vdW-DF3-opt2 predicts that InPd (P2$_{1}$3, no. 198) has a density of states N(E) averaged over approximately E$_{F}$ ± 0.2 eV of 0.287 states/eV per atom.
DFT-PBEsol gives Cu$_{4}$AgIr$_{2}$Ru (R-3m, no. 166) (on the lattice of RuNi2AgCu4) a density of states N(E) averaged over approximately E$_{F}$ ± 0.2 eV of 1.089 states/eV per atom.
LDA (VWN) predicts that Mo$_{2}$Ti$_{3}$ (R-3m, no. 166) (+1% biaxial strain in the (0001) plane) has a density of states N(E) averaged over approximately E$_{F}$ ± 0.2 eV of 1.299 states/eV per atom.
DFT (r2SCAN) predicts that titanium(II) telluride (P-6m2, no. 187) has a density of states N(E) averaged over approximately E$_{F}$ ± 0.2 eV of 0.302 states/eV per atom and a mean magnitude of the group velocity on the Fermi surface of 2.031 10⁵ m/s.
DFT (LDA) gives L12 AgCu$_{3}$ (Pm-3m, no. 221) a density of states N(E) averaged over approximately E$_{F}$ ± 0.2 eV of 0.291 states/eV per atom, a G$_{Hill}$ of 52.56 GPa, a Hill Young's modulus E$_{H}$ of 143.1 GPa, an elastic stiffness c11 of 201.1 GPa, an elastic stiffness c12 of 157.5 GPa and an elastic stiffness c44 of 93.39 GPa.
WC gives ZrTe (Fm-3m) a density of states N(E) averaged over approximately E$_{F}$ ± 0.2 eV of 1.048 states/eV per atom and a mean magnitude of the group velocity on the Fermi surface of 5.830 10⁵ m/s.
hybrid DFT (HSE06) predicts that Y$_{3}$MgN (Pmmm, no. 47) has a density of states N(E) averaged over approximately E$_{F}$ ± 0.2 eV of 0.553 states/eV per atom, a G$_{Hill}$ of 38.11 GPa, a Hill Young's modulus E$_{H}$ of 94.42 GPa, a Poisson's ratio (Voigt–Reuss–Hill average) of 0.239, a polycrystalline longitudinal sound velocity of 5.096 km s⁻¹ and a polycrystalline transverse sound velocity of 2.985 km s⁻¹.
DFT (r2SCAN) gives the RhSr$_{2}$(1 1 0) surface (Fm-3m, no. 225) (10.2 Å film) a density of states N(E) averaged over approximately E$_{F}$ ± 0.2 eV of 0.855 states/eV per atom.
r2SCAN+SOC predicts that the CdZr(1 0 1) surface (P4/nmm, no. 129) (8.7 Å film) has a density of states N(E) averaged over approximately E$_{F}$ ± 0.2 eV of 0.943 states/eV per atom.
DFT-PBEsol gives FeNi3S4 (P-43m) a density of states N(E) averaged over approximately E$_{F}$ ± 0.2 eV of 0.581 states/eV per atom, a spin polarisation near the Fermi level of 49.91 %, a G$_{Hill}$ of 28.38 GPa, a Hill Young's modulus E$_{H}$ of 72.64 GPa, an elastic stiffness c11 of 106.6 GPa and an elastic stiffness c12 of 29.12 GPa.
hybrid DFT (HSE06) predicts that the Cu$_{5}$Au$_{6}$(0 0 1) surface (Immm, no. 71) (17.8 Å film) has a density of states N(E) averaged over approximately E$_{F}$ ± 0.2 eV of 0.235 states/eV per atom.
DFT-PBEsol gives BaCaGeBi (Pmmm, no. 47) (on the lattice of BaCaSnBi) a density of states N(E) averaged over approximately E$_{F}$ ± 0.2 eV of 0.507 states/eV per atom and a mean magnitude of the group velocity on the Fermi surface of 7.296 10⁵ m/s.
HSEsol predicts that RhPt5 (C2/m) (+3.6% uniaxial strain along [100]) has a density of states N(E) averaged over approximately E$_{F}$ ± 0.2 eV of 1.193 states/eV per atom, a strain energy E$_{s}$ of 6.062 meV per atom and a uniaxial stress σ (positive in tension) of 3.672 GPa.
DFT-PBEsol gives BiPd$_{6}$Te$_{2}$ (I4mm, no. 107) a density of states N(E) averaged over approximately E$_{F}$ ± 0.2 eV of 0.635 states/eV per atom.
DFT (r2SCAN) gives HfNbIr6 (Fm-3m) a density of states N(E) averaged over approximately E$_{F}$ ± 0.2 eV of 0.483 states/eV per atom.
DFT-PBEsol predicts that HfGe (Immm, no. 71) has a density of states N(E) averaged over approximately E$_{F}$ ± 0.2 eV of 0.839 states/eV per atom, a mean magnitude of the group velocity on the Fermi surface of 3.881 10⁵ m/s, a G$_{Hill}$ of 55.66 GPa, a Hill Young's modulus E$_{H}$ of 146.0 GPa, a Poisson's ratio (Voigt–Reuss–Hill average) of 0.311 and a polycrystalline longitudinal sound velocity of 4.270 km s⁻¹.
AM05+SOC predicts that Mo$_{2}$Ti$_{2}$HfN$_{5}$ (R-3m, no. 166) has a density of states N(E) averaged over approximately E$_{F}$ ± 0.2 eV of 0.538 states/eV per atom.
HSE06+D3(BJ) predicts that Zr$_{3}$S$_{3}$Se$_{2}$Te (P3m1, no. 156) (-1.6% biaxial strain in the (0001) plane) has a density of states N(E) averaged over approximately E$_{F}$ ± 0.2 eV of 0.147 states/eV per atom.
DFT (r2SCAN) predicts that Ni3RhPt4 (I4/mmm) has a density of states N(E) averaged over approximately E$_{F}$ ± 0.2 eV of 1.077 states/eV per atom, a spin polarisation near the Fermi level of -50.27 % and a highest spin magnetic moment among all atomic sites of 0.988 μ_B.
TM predicts that Bi-IV (Cmce) has a density of states N(E) averaged over approximately E$_{F}$ ± 0.2 eV of 0.557 states/eV per atom.
HSE12 predicts that GaZr$_{4}$Si (I422, no. 97) has a density of states N(E) averaged over approximately E$_{F}$ ± 0.2 eV of 0.518 states/eV per atom, a G$_{Hill}$ of 87.19 GPa, a Hill Young's modulus E$_{H}$ of 211.9 GPa, an elastic stiffness c11 of 215.2 GPa, an elastic stiffness c12 of 63.67 GPa and an elastic stiffness c13 of 77.80 GPa.
hybrid DFT (HSE06) gives A15 Cr3Ru (Pm-3n) a density of states N(E) averaged over approximately E$_{F}$ ± 0.2 eV of 1.030 states/eV per atom, a G$_{Hill}$ of 110.8 GPa, a Hill Young's modulus E$_{H}$ of 295.0 GPa, an elastic stiffness c11 of 492.9 GPa, an elastic stiffness c12 of 192.2 GPa and an elastic stiffness c44 of 90.11 GPa.
DFT-PBEsol gives ordered LaCuGe$_{0.5}$Sn$_{0.5}$ (P-6m2, no. 187) (remark: doubtful) a density of states N(E) averaged over approximately E$_{F}$ ± 0.2 eV of 0.405 states/eV per atom.
mTASK gives HgTa$_{8}$ (I4/mmm, no. 139) a density of states N(E) averaged over approximately E$_{F}$ ± 0.2 eV of 0.678 states/eV per atom.